Computed values

Calculations on BeMgCd2Te4 [No. 8] with r²SCAN+D4+SOC (remark: doubtful: it includes the strain energy of another functional's geometry) yield an E_mix (ref. BeCd3Te4 and BeMg3Te4, both Cm) of 4.481 meV per atom.
With DFT (r2SCAN), we obtain for Mg5Ni6Ge [No. 71] an Im ε_inter at ħω = 3 eV of 10 and an Im ε_inter at ħω = 5 eV of 5.3.
With r²SCAN+rVV10, we obtain for C10H10Cl4CuN2S [P-1] a hole effective mass at 2° from [110] of 19 m_e.
With DFT-PBEsol, we obtain for PdAu [No. 166] (ε_biax = +1.5% in the (11-20) plane) a volume of 16 A^3/atom.
Calculations on the (10-2) face of Mo6Fe3NiN2 [No. 4] with DFT (r2SCAN) yield a work function Φ of 4.0 eV.
Calculations on TaTi2AlB8 [No. 191] with HISS+SOC yield a computed energy gap of 0.0 eV.
With hybrid DFT (HSE06), we obtain for the (10-2) face of BiAlS3 [No. 14] (S termination above Bi, from the bulk band edges) a CBM depth below vacuum of 3.2 eV.
Calculations on Au2PdGa [No. 69] with DFT (r2SCAN) yield a DOS at the Fermi level of 0.31 per eV per atom.